First-principles data

With HSEsol, we obtain for Cu4ZnCdSn2S8 (C2) (-2% biaxial strain in the (001) plane) a computed smallest direct gap of 1.300 eV.

Calculations on the lithium indium carbide LiInC (No. 216) with HSE06 yield a computed smallest direct gap of 0.824 eV.

Calculations on BeSe (P42/mnm) (+2% uniaxial strain along [001]) with TASK yield a computed smallest direct gap of 4.485 eV. In experiments on unstrained BeSe (zincblende, F-43m), the smallest direct gap is 5.5 eV (direct gap at zone centre).

With PBE0, we obtain for Ga<sub>5</sub>Sb<sub>3</sub>Se<sub>3</sub> (No. 25) (using the Al<sub>5</sub>Sb<sub>3</sub>Se<sub>3</sub> cell parameters) a computed smallest direct gap of 1.374 eV.

Calculations on Ba2SrP2O6 (C2/m) with TASK yield a computed smallest direct gap of 1.008 eV.

With rev-vdW-DF2, we obtain for InGaSSe (No. 8) ((001) biaxial strain, ε = -1.5%) a computed smallest direct gap of 1.452 eV.

Calculations on CuPt-ordered GaAlAs<sub>2</sub> (No. 160) (at p = 2 GPa) with WC yield a computed smallest direct gap of 0.920 eV.

Calculations on silver gallium selenide (AgGaSe<sub>2</sub>) (No. 115) with MS0 yield a computed smallest direct gap of 0.181 eV. In the lab, AgGaSe2 (chalcopyrite, I-42d) shows a band gap of 1.8 eV (298 K).

With PBEsol, we obtain for Na2UO4 (Pbam) a computed smallest direct gap of 1.923 eV.

Calculations on the magnesium niobium oxide Mg<sub>2</sub>Nb<sub>2</sub>O<sub>7</sub> (No. 12) with HSE06 yield a computed smallest direct gap of 5.136 eV.

With r2SCANh, we obtain for C<sub>9</sub>H<sub>5</sub>N (No. 2) a computed smallest direct gap of 3.749 eV.

Calculations on a sheet of InGaSeTe (No. 186) (2-layer) with r2SCAN+rVV10 yield a computed smallest direct gap of 1.513 eV.

With TM, we obtain for SnGeP<sub>4</sub>Te<sub>8</sub> (No. 12) (remark: doubtful: the gap is so narrow that the bands may be crossed or inverted) a computed smallest direct gap of 0.124 eV.

With PBEsol, we obtain for GeSiO<sub>4</sub> (No. 65) a computed smallest direct gap of 2.898 eV.

With CAM-B3LYP, we obtain for the beryllium palladium oxide Be<sub>2</sub>PdO<sub>4</sub> (No. 65) a computed smallest direct gap of 6.771 eV.

Calculations on BaSP2O8 (C2/m) with r2SCANh yield a computed smallest direct gap of 3.844 eV.

Calculations on orthorhombic ZnSiN2 (Pna21) with PBEsol yield a computed smallest direct gap of 3.610 eV.

With r2SCANh, we obtain for the cadmium mercury zinc telluride CdHgZn<sub>2</sub>Te<sub>4</sub> (No. 6) ((001) biaxial strain, ε = -1.2%) a computed smallest direct gap of 1.389 eV.

Calculations on BaNiF6 (R-3m) (-1% uniaxial strain along [1-100]) with vdW-DF3-opt2 yield a computed smallest direct gap of 1.324 eV.